At the r²SCAN level, BaRh2Cu (R-3m) shows a density of states at the Fermi level of 0.90 per eV per atom.
At the BLYP level, Cl3In2Na (Immm, no. 71) (remark: doubtful: it relaxed to a cell whose proportions differ from the given one's by over 8%) shows a calculated smallest direct gap of 2.361 eV.
At the r²SCAN level, CrB-type tantalum monoboride shows a σ_abs/V for a small spherical nanoparticle in water at λ = 400–700 nm of 15 μm²/μm³ and a σ_abs/V for a small spherical nanoparticle in water at λ = 700–1350 nm of 4.6 μm²/μm³.
According to r²SCAN+rVV10 with HSE06 band edges, Fm-3m Ar(100) on Fm-3m PrN(100) (remark: 4f levels left out) has a valence band offset ΔEv (positive if lower in PrN) of -7.98 eV and a conduction band offset ΔEc (positive if lower in PrN) of 2.01 eV.
At the r²SCAN level, Au3Zn (I41/acd, no. 142) shows a resistivity–mean free path product along the worst axis of 21.6 ×10⁻¹⁶ Ω m².
At the TASK level, InGaB2N4 (Amm2) (+1.2% uniaxial strain along [010]) shows a calculated smallest direct gap of 2.674 eV.
According to r²SCAN+rVV10, cubic Cr3Si(100) grown on tetragonal ZrSiO4(110) (remark: this method failed a lab check: work of separation) has a separation work of 1.48 J m-2.
According to r²SCAN+rVV10, RbS3SiTl (C2/m, no. 12) has an electron effective mass at 2° from [10−1] of 0.78 m_e, an electron effective mass along b of 0.94 m_e and a me* at 21° from the ab-plane normal of 2.4 m_e.
According to r²SCAN, a PtSi/Si(100) Schottky contact, with B segregation has an interfacial energy per unit area (γ_int) of 0.93 J m-2.
At the r²SCAN level, B6Co21In2 (Fm-3m, no. 225) shows a mass per unit volume of 8.69 g/cm3, an atomization energy per atom of 4.90 eV per atom and a total density of states (TDOS) at EF of 0.83 per eV per atom.
According to r²SCAN, Dy4O12Zr3 (P-1, no. 2) has a VB1–VB2 splitting of 0.00 eV.
According to DD-r²SCANH with spin-orbit coupling, γ-tellurium dioxide has a calculated band gap Eg of 4.88 eV. Measurements on TeO2 (α, P41212) find an optical gap of 3.75 eV.
According to r²SCAN+rVV10, AgLaSe2 (P212121, no. 19) has a density of states effective mass for electrons of 2.8 m_e, a conduction band effective density of states Nc at room temperature of 1.2e+20 cm⁻³, an energy separation to the next conduction band of 0.00 eV, an effective hole mass of 0.78 m_e, a valence band DOS mass of 0.77 m_e and an effective density of states in the valence band at room temperature of 1.7e+19 cm⁻³.
According to HSE06 + spin-orbit coupling, electrons in LiSiBO4 (I-4) has a (S²σ/τ)_max at room temperature of 3.1 ×10¹⁰ W/(m K² s), a (S²σ/τ)_max at T = 600 K of 8.6 ×10¹⁰ W/(m K² s) and a (S²σ/τ)_max at T = 900 K of 16 ×10¹⁰ W/(m K² s).
At the r²SCAN level, PPd12Y4 (Im-3m, no. 229) shows an average QTAIM atomic volume of Y of 13.8 Å3, an average QTAIM atomic volume of Pd of 18.7 Å3 and an average QTAIM atomic volume of P of 12.4 Å3.
At the SCAN+rVV10 level, Au2GaO6Sc (P2/m, no. 10) shows an average volume per atom of 12.1 Å³/atom.
At the r²SCAN with HSE06 band edges level, Cl incorporated on the O sublattice (Cl_{O}) in scheelite-type barium tungstate shows an E_ZPL (hole capture, initial charge 0) of 4.00 eV, a relaxation energy for hole capture in charge state 0 of 1.17 eV, a mean phonon energy ħω for hole capture at q = 0 of 62 meV, a classical energy barrier for hole capture by multiphonon emission at charge 0 of 1.72 eV, a PL peak position for radiative hole capture by the 0 charge state of 2.83 eV and an emission FWHM at room temperature for hole capture in charge state 0 of 0.69 eV.
At the HSE06 level, Li4NiPdO6 (C2) shows a calculated band gap Eg of 2.72 eV.
At the r²SCAN level, Al4CuInS8 (R3m, no. 160) shows a 3p orbital population per S atom (occupied states) of 4.7 and an occupied S 3p band center relative to the valence band maximum of -3.48 eV.
At the r²SCAN level, N4Sc3Ta (P63/mmc, no. 194) (rich: N) shows a surface energy γ of the lowest-energy face in its most stable termination at the nitrogen-rich limit of 2.03 J m-2 and a N-rich-limit work function ϕ of the energetically favoured termination of the easiest-to-form face of 2.92 eV.
At the r²SCAN+rVV10 level, SrSc2Se4 (Pnma) shows a conduction-band effective mass of 0.64 m_e.
At the r²SCAN+U level, Cu3Nb2O8 (P-1) shows an incompressibility of 121 GPa.
According to PBEsol, AlAs2Ga3P2 (R3m, no. 160) has a formation enthalpy of -0.39 eV per atom.
According to r²SCAN, In7Sr2 (P-3m1, no. 164) has a real dielectric function ε1(633 nm) of -14 and an imaginary part of the dielectric constant at a wavelength of 633 nm of 20.
At the r²SCAN level, AuBa2Ge2Zn (P-6m2, no. 187) shows a formation enthalpy of -0.66 eV per atom.
According to r²SCAN+U, MgO10P2V2 (P1, no. 1) has a density of states effective mass for electrons of 4.6 m_e, a conduction band effective density of states Nc at room temperature of 2.5e+20 cm⁻³, an energy of the next same-spin conduction band above the lowest conduction band of 0.01 eV, an absolute energy difference between the majority- and minority-spin conduction band edges of 0.83 eV, an effective hole mass of 6.4 m_e and a valence band DOS mass of 7.2 m_e.
At the r²SCAN level, BaSe6SnY2 (P-1, no. 2) shows a formation enthalpy of -1.69 eV per atom.
At the r²SCAN level, F7K2Te (C2/c, no. 15) shows a K-site Vzz of 1.50 ×10²¹ V/m², an EFG asymmetry (K) of 0.67, a modulus of the potassium nuclear quadrupole coupling e²Qq/h of 2.18 MHz, a highest K NQR frequency of 1.17 MHz, a Te-site Vzz of 4.07 ×10²¹ V/m² and an EFG asymmetry (Te) of 0.48.
At the HSE06 level, HfMgO6ScY (R3, no. 146) shows a calculated band gap Eg of 6.32 eV.
At the r²SCAN+rVV10 level, AlS3Si (P-31m, no. 162) shows a S-site Vzz of 9.57 ×10²¹ V/m², an EFG asymmetry (S) of 0.33, a modulus of the sulfur nuclear quadrupole coupling e²Qq/h of 16.1 MHz and a highest S NQR frequency of 8.17 MHz.
At the r²SCAN level, ordered Zr0.25Ti0.75 (P63/mmc, no. 194) shows a modulus of rigidity of 45 GPa and a tensile modulus of 119 GPa.
At the r²SCAN+rVV10 shifted to the HSE06 gap level, C12H8FeN4S2 (C2/c, no. 15) shows a calculated onset energy in excess of the band gap Eg of 0.00 eV, a direct-transition absorption onset at α = 10 × 10⁴ cm⁻¹ of 2.68 eV, a direct contribution to the absorption coefficient at 589 nm of 0.00 per μm and an ideal PCE at 0.5 μm absorber thickness (direct transitions only) of 13.5 %.